Calculated properties

formula	space group	case	functional	remark	result
Ca2NiPdO6	R-3, No. 148	R-3 order with 100% unlike pairs	CAM-B3LYP	doubtful: it includes the strain energy of another functional's geometry	energy relative to the R3 ordering 1.545 meV/atom
CrZnAl2	I-4m2, No. 119	-	DFT-r2SCAN	-	net magnetization 0.0 Bohr magnetons per atom
Nb12WO33	C2	+0.5% biaxial strain in the (100) plane	DFT (LDA)	-	calculated E_g 1.9 eV
TaCr4Al	F-43m, No. 216	-	DFT-r2SCAN	-	Ta-5d N(E_F) per eV per Ta atom 0.12; Cr-3d N(E_F) per eV per Cr atom 0.52; Al-3p N(E_F) per eV per Al atom 0.047
CsRbZnSe	F-43m, No. 216	on the lattice of CsRbZnTe	DFT-r2SCAN	-	wavenumber of the lowest-lying optical phonon at the Brillouin zone centre (negative if imaginary) 29.37 cm⁻¹; average ε_∞ 5.363; orientationally averaged refractive index in the long-wavelength limit 2.316; optical anisotropy Δn (n_e − n_o) 0.000
Ta2FeCoRh2Zn2	P-4m2, No. 115	-	r2SCAN+SOC	-	orbital contribution to the Ta magnetic moment with spins oriented along the c axis -0.010 μB; orbital contribution to the Co magnetic moment with spins oriented along the c axis 0.064 μB; m_L(Ta) with spins along the a direction -0.009 μB; m_L(Co) with spins along the a direction 0.061 μB
Ti4Mn3Co	P4/mmm, No. 123	-	DFT-r2SCAN	-	net magnetization 0.2 Bohr magnetons per atom
Na2LiTlF6	P21/c	-	DFT-r2SCAN	-	electron DOS mass m_de 0.87 m0; conduction band effective density of states N_c at 300 K 2e+19 cm^-3; energy separation to the next conduction band 0.88 eV; valence-band hole effective mass 11 m0; density of states effective mass of holes 19 m0; valence band effective density of states N_v at 300 K 2e+21 cm^-3
Cs3LiTi7O16	P1	Ba on Cs's site, site 1a at 0.69 0.32 1.02	DD-RSH-CAM	further charges may be stable	(+/0) thermodynamic transition level above the valence band edge 4.51 eV
Ba2Ir3AgSn4	P-4m2, No. 115	-	DFT-r2SCAN	-	mean Bader atomic volume of barium 25.2 Å3; mean Bader atomic volume of iridium 27.4 Å3; mean Bader atomic volume of silver 21.4 Å3; mean Bader atomic volume of tin 21.7 Å3
ZrTa3C4	I4/mmm, No. 139	-	r2SCAN, from the Fermi surface	-	average plasma frequency ω_p 6.96 eV
Hg3GeO2F6	P-3m1, No. 164	-	r2SCAN+rVV10 shifted to the HSE06 gap	-	refractive index at 589 nm (E ⊥ c) 1.81; RI at 589 nm (along c) 1.64